{"formula": "HgF", "sg": "Fm-3m", "xc": "DFT (LDA)", "remark": "doubtful: it includes the strain energy of another functional's geometry", "E_f [eV per atom]": -0.9, "experimental value": "Hg2F2 (I4/mmm): formation enthalpy = -485 kJ/mol, or -1.26 eV/atom (298 K)"}